## monoclinic CeLi<sub>2</sub>K<sub>2</sub>Se<sub>4</sub> [No. 12]
r2SCAN+rVV10 results
bulk modulus: 31 GPa

## tetragonal GaZn<sub>4</sub>Cu<sub>5</sub> [No. 123]
r2SCAN results
bulk modulus: 132 GPa

## Pr2BiN [P4/nmm]
r2SCAN results
bulk modulus: 64 GPa

## tetragonal Au<sub>6</sub>PdCr [No. 123]
r2SCAN results
bulk modulus: 148 GPa